Computed values

We ran r²SCAN+rVV10 on C11H11N5O4 in P-1 and found that its nearest-neighbour bond length d(H–N) is 1.01 angstrom, its nearest-neighbour bond length d(C–H) is 1.08 angstrom, its nearest-neighbour bond length d(C–O) is 1.23 angstrom, its nearest-neighbour bond length d(O–N) is 1.24 angstrom, its nearest-neighbour bond length d(C–N) is 1.31 angstrom and its shortest C–C bond length is 1.39 angstrom.

We ran PBEsol on rhombohedral CaSb2SnO6 in R3, No. 146 (+0.75% shear strain between [1-100] and [0001]) and found that its lowest ω_opt(Γ) (< 0 if imaginary) is 65.45 cm⁻¹, its mean electronic dielectric constant ε∞ is 4.484 and its zero-frequency electronic refractive index (directional average) is 2.118.

When bismuthinite (Bi2S3) in Pnma is calculated with PBE, the heat of formation is -0.35 eV per atom. As measured, it has a formation enthalpy of -141.8 kJ/mol, or -0.29401 eV/atom (bismuthinite, 298 K).

When orthorhombic CoPS in Pbca, No. 61 (at 600 K) is calculated with r²SCAN, the lattice thermal conductivity (kL) is 18 W/m·K, the lattice thermal conductivity without isotope scattering is 18 W/m·K, the lattice thermal conductivity at a grain size of 100 nm is 13 W/m·K, the lattice thermal diffusivity is 6.1 mm²/s, the volumetric heat capacity at constant volume is 2.95 MJ/(m³ K) and the anharmonic phonon linewidth as a percentage of phonon frequency (weighted by heat capacity) is 0.43.